First-principles data

Q: What does r2SCAN+rVV10 give for CsKPH (No. 156)?
A: The computed band gap is 1.6 eV.

Task: estimate the HSE06 result for Zr3SiC2 (P63/mmc).
Answer: computed band gap 0.0 eV

Task: estimate the SCAN result for CoCuAl₂ (No. 123) (on the lattice of TiCuAl2).
Answer: computed band gap 0.0 eV

Task: estimate the PBE0 result for Tl3VS4 (I-43m).
Answer: computed band gap 3.6 eV
Experiment gives it a band gap of 1.8 eV.